Calculated properties

crystal & symmetry & method & result \\
\hline
Ag2 Li1 P2 Y1 & P$\bar{3}$m1 & r²SCAN+rVV10 & unit cell volume (6 atoms) 104.3 Å³; volume per atom 17.38 Å³ \\
F2 Ga5 In1 O8 & C2/m & rev-vdW-DF2 & volume of the unit cell 730.9 Å³; number of formula units Z 4 \\
hcp Hf & P63/mmc & DFT (PBE) & unit-cell volume (2 atoms) 44.89 Å³ \\
Zr2InAl & I-4m2 & DFT (PBEsol) & volume of the unit cell (8 atoms) 163.9 Å³ \\
Mg1 Na2 Te4 Zr1 & P2/m & r²SCAN+rVV10 & unit-cell volume (Z = 1) 228.5 Å³ \\
InGaSb2 & P3m1 & DFT (PBEsol) & conventional cell volume 126.4 Å³; number of formula units Z 1 \\
C$_{34}$H$_{32}$CoN$_{6}$O$_{6}$ & P$\bar{1}$ & r²SCAN+rVV10 & unit cell volume (79 atoms) 730.8 Å³ \\
BaSr2Ca2O5 & C2/m & rigid-ion Morse (force field) & volume of the unit cell (20 atoms) 324.9 Å³ \\
Sn2Cd2SeTe3 & I4/mmm & DFT (r2SCAN) & unit-cell volume 461.1 Å³; number of formula units Z 2 \\
Cu2 S3 Se1 V1 & Cm & r²SCAN+D3(BJ) & unit cell volume (14 atoms) 291.1 Å³; volume per atom 20.79 Å³ \\
NaFeI4 & I-4 & hybrid DFT (HSE06) & volume of the unit cell (Z = 2) 592.3 Å³; volume per atom 49.35 Å³ \\
Ca2 Ni3 O8 & C2/m & r²SCAN+U & unit cell volume 287.0 Å³; number of atoms in the cell 26 \\